Simulation summary

## monoclinic K4V2O7 (space group C2, #5)
DFT-r2SCAN results
ΔEf: -2.47 eV atom⁻¹

## Cs2Ge2O5 (space group Cc)
DFT-r2SCAN results
ΔEf: -1.91 eV atom⁻¹

## monoclinic CuAu(SeO3)2 (space group P2_1/c, #14)
DFT-r2SCAN results
ΔEf: -0.58 eV atom⁻¹

## HfSiSe4 (space group I41/amd)
MACE-MPA-0 (machine-learned potential) results
ΔEf: -0.68 eV atom⁻¹